{"compound": "zirconium oxide", "space_group": "Pnma, orthorhombic", "method": "r²SCAN", "vibrational free energy (50 K) [meV/atom]": 71, "vibrational free energy (100 K) [meV/atom]": 70, "vibrational free energy (200 K) [meV/atom]": 64, "vibrational free energy (298 K) [meV/atom]": 50, "vibrational free energy (600 K) [meV/atom]": -26, "vibrational free energy (1000 K) [meV/atom]": -183}
{"compound": "CaAg4Al2", "space_group": "I4/mmm", "method": "r²SCAN", "nearest neighbours (Al–Al) [Å]": 2.72, "nearest neighbours (Ag–Ag) [Å]": 2.76, "nearest neighbours (Ca–Ag) [Å]": 2.94}
{"compound": "LaPtAuIn2", "space_group": "P4/nmm", "method": "r²SCAN", "reflectance (450 nm) [%]": 42, "reflectance (550 nm) [%]": 55, "reflectance (633 nm) [%]": 58, "reflectance (650 nm) [%]": 58}
{"compound": "intermetallic Pd2Au6Bi", "space_group": "C2/m, monoclinic", "method": "r²SCAN", "interband ε2 (0.5 eV)": 107, "interband ε2 (0.75 eV)": 83, "interband ε2 (1 eV)": 45, "interband ε2 (1.25 eV)": 28, "interband ε2 (1.5 eV)": 21, "interband ε2 (2 eV)": 15}
{"compound": "scandium ruthenium arsenide (Sc6Ru5As)", "space_group": "Immm, orthorhombic", "method": "r²SCAN", "nearest neighbours (Sc–Ru) [Å]": 2.73, "nearest neighbours (Sc–As) [Å]": 2.84}
{"compound": "cubic potassium hexachlorotellurate(IV)", "space_group": "Fm-3m, cubic", "system": "fixed Rb2TeCl6 cell", "method": "HSE06@PBE", "calculated smallest direct gap [eV]": 3.557}
{"compound": "cesium rubidium gold oxide (CsRbAu2O4)", "space_group": "Amm2, orthorhombic", "method": "HSE06", "remark": "without LO-TO splitting", "top optical phonon [cm-1]": 630}
{"compound": "Ba2SeS", "space_group": "R-3m", "method": "r2SCAN + SOC", "valence split off energy [eV]": 0.30, "valence spin splitting [meV]": 0.00, "valence spin splitting coefficient α [eV Å]": 0.00, "conduction spin splitting [meV]": 0.00, "conduction spin splitting coefficient α [eV Å]": 0.00}
{"compound": "CuAl2AsSe2", "space_group": "I-4m2, tetragonal", "method": "r²SCAN", "electron Frohlich coupling": 0.250, "electron polaron binding [meV]": 11, "electron polaron mass [m_e]": 0.23, "hole Frohlich coupling": 0.476, "hole polaron binding [meV]": 20, "hole polaron mass [m_e]": 0.82}
{"compound": "BaYCuTe2Se", "space_group": "Cmcm, orthorhombic", "system": "point defect V_Cu, in the growth limit that most favours this defect", "method": "r2SCAN+rVV10 with HSE06 band edges", "formation energy with Fermi level in mid gap [eV]": 0.18}
{"compound": "cobalt vanadium selenide (Co2VSe4)", "space_group": "Cm, monoclinic", "method": "r²SCAN", "bulk modulus [GPa]": 83}
{"compound": "SrTl2Po2", "space_group": "R-3m, rhombohedral", "method": "r2SCAN shifted to the HSE06 gap + SOC", "refractive index at long wavelengths": 3.59, "electronic permittivity": 12.9, "refractive index at 589 nm": 4.14, "birefringence at long wavelengths": 0.398, "birefringence at 589 nm": 0.150, "onset of direct absorption at 1 per μm [eV]": 0.94}
{"compound": "C24H28N2", "space_group": "P-1, triclinic", "method": "r2SCAN+rVV10", "mean Bader charge (C) [e]": 0.08, "mean Bader charge (H) [e]": 0.01, "mean Bader charge (N) [e]": -1.20}
{"compound": "SrRu2O6", "space_group": "P-31m", "method": "r²SCAN", "net moment [μB/atom]": 0.0}
{"compound": "Cd7HgSeTe7", "space_group": "R3m, rhombohedral", "method": "HSE06", "calculated smallest direct gap [eV]": 0.935}
{"compound": "ordered Sc0.75Al0.25N", "space_group": "I4/mmm, tetragonal", "system": "pressurized to 2.5 GPa", "method": "HSE12s", "calculated band gap [eV]": 1.6}
{"compound": "V8N", "space_group": "P42/mnm", "system": "(100) surface, 17.2 Å film", "method": "r²SCAN", "surface energy [J/m2]": 2.9}
{"compound": "LiTa3O8", "space_group": "C2/c", "system": "Ta vacancy, site 8f at 0.24 0.09 0.75", "method": "r2SCAN with HSE06 band edges", "transition level above valence band (-2/-5) [eV]": 2.43, "transition level below conduction band (-2/-5) [eV]": 2.51}
{"compound": "Sr4Nb3VO12", "space_group": "Im-3m", "method": "r2SCAN+U", "log moment slope with log volume": 1.10, "hydrostatic bulk modulus [GPa]": 169}
{"compound": "Ga0.4375In0.5625As/In0.75Al0.125Ga0.125As0.875P0.125, strained to In0.625Al0.375As (001)", "method": "HSE06 + SOC", "electron barrier from the first layer into the second [eV]": 0.115, "hole barrier from the first layer into the second [eV]": 0.107, "calculated first layer's gap [eV]": 0.540, "calculated second layer's gap [eV]": 0.762}
{"compound": "scandium titanium nitride (ScTiN2)", "space_group": "P4/mmm, tetragonal", "method": "r²SCAN", "width of hyperbolic range [eV]": 0.00, "mean interband ε2 from 800 to 2500 nm": 1.4}
{"compound": "Ti3CrTe6", "space_group": "R-3", "method": "r2SCAN+rVV10", "volume [Å³/atom]": 26}
{"compound": "scandium cobalt silicide (Sc2Co3Si)", "space_group": "P6_3/mmc, hexagonal", "method": "r²SCAN", "elastic constant (C11) [GPa]": 261, "elastic constant (C12) [GPa]": 125, "elastic constant (C13) [GPa]": 63.2, "elastic constant (C33) [GPa]": 225, "elastic constant (C44) [GPa]": 51.0}
{"compound": "rubidium nickel iron sulfide (Rb2NiFeS4)", "space_group": "Fddd, orthorhombic", "method": "r2SCAN+rVV10 shifted to the HSE06 gap", "refractive index at 589 nm (along a)": 2.43, "refractive index at 589 nm (along b)": 2.26, "refractive index at 589 nm (along c)": 2.52}
{"compound": "BeS(110) (F-43m) covered by HgCdO2(100) (C2/m)", "method": "r2SCAN+rVV10", "work of separation [J/m²]": 0.96, "shortest distance across [Å]": 1.59, "interface dipole [eV]": -0.87}
{"compound": "calcium titanium oxide (CaTi2O5)", "space_group": "Cmcm, orthorhombic", "method": "r²SCAN", "static permittivity": 9}
{"compound": "cesium thallium copper bromide (CsTl2CuBr5)", "space_group": "I422, tetragonal", "method": "r2SCAN+U+rVV10", "energy of formation [eV/atom]": -1.0}
{"compound": "magnesium copper silicide (MgCuSi)", "space_group": "C2/m, monoclinic", "method": "r²SCAN", "interband ε2 (0.5 eV)": 20, "interband ε2 (0.75 eV)": 19, "interband ε2 (1 eV)": 22, "interband ε2 (1.25 eV)": 22, "interband ε2 (1.5 eV)": 23, "interband ε2 (2 eV)": 20}
{"compound": "intermetallic CaAu2Sn3", "space_group": "C2/m, monoclinic", "method": "r²SCAN", "colour CIELAB (L*)": 83, "colour CIELAB (a*)": -1, "colour CIELAB (b*)": 2, "colour CIELAB (C*)": 3}
{"compound": "PtTeIBr", "space_group": "P2_1/m, monoclinic", "method": "r2SCAN+rVV10", "volume [Å³/atom]": 28}
{"compound": "silver magnesium vanadium oxide (AgMgVO4)", "space_group": "Pnma, orthorhombic", "system": "point defect Mg_V", "method": "r2SCAN with HSE06 band edges", "remark": "further charges may be stable", "unpaired electrons (charge -1)": 2, "unpaired electrons (charge -2)": 1, "unpaired electrons (charge -3)": 0.00}
{"compound": "intermetallic YMg2Al5", "space_group": "I4/mmm, tetragonal", "method": "r²SCAN", "reflectance (450 nm) [%]": 70, "reflectance (550 nm) [%]": 70, "reflectance (633 nm) [%]": 68, "reflectance (650 nm) [%]": 68}